Computed values

Calculations on SrAg3Si2 in P6/mmm with SevenNet-0 (machine-learned potential) yield a lowest optical phonon at the zone centre (negative if imaginary) of 42.82 cm⁻¹.
Calculations on KLi$_2$F$_3$ in Immm, no. 71 (-0.8% biaxial strain parallel to (010)) with PBEsol yield a lowest optical phonon at the zone centre (negative if imaginary) of 130.4 cm⁻¹.
Calculations on LiBSnO$_4$ in I$\bar{4}$, no. 82 with optPBE-vdW yield a lowest optical phonon at the zone centre (negative if imaginary) of 193.2 cm⁻¹.
Calculations on MgZn$_3$Se$_3$Te in P3m1, no. 156 (-0.5% biaxial strain parallel to (11$\bar{2}$0)) with HSE06 yield a lowest optical phonon at the zone centre (negative if imaginary) of 39.96 cm⁻¹.